r2SCAN meta-GGA gives TiNbO₄(OH) [Pnma] (window: 700 1400) (remark: with a line 95% as strong at 944 cm⁻¹) a strongest Raman line between 700 and 1400 cm⁻¹ of 840 cm⁻¹.